DFT results

Pb2ZrTiO6 (space group Pmm2) by DFT-LDA -> cell volume V (10 atoms) 131.7 Å³, volume per atom 13.17 Å³
Ba2CuF6 (space group I4/mmm) by SevenNet-0 (machine-learned potential) -> conventional cell volume 282.6 Å³, number of atoms in the cell 18, volume per atom 15.70 Å³
Ba2AlSbTe2 (space group Pnma) by r2SCAN+rVV10 -> unit cell volume (Z = 4) 862.1 Å³
Ba4N2FCl (space group R-3m) by GGA-PBEsol -> cell volume (hexagonal axes, Z = 3) 586.5 Å³
V5Si4 (space group P41212) by GGA-PBEsol -> unit cell volume (36 atoms) 465.8 Å³
Sr2CdO3 (space group Imm2) by SevenNet-l3i5 (machine-learned potential) -> cell volume 198.2 Å³, number of atoms in the cell 12, volume per atom 16.52 Å³
Ga2O3 (space group R-3) by r²SCAN -> cell volume (hexagonal axes, Z = 12) 597.0 Å³
AuGeNbO5 (space group P21/c) by r2SCAN+rVV10 -> cell volume V (32 atoms) 423.7 Å³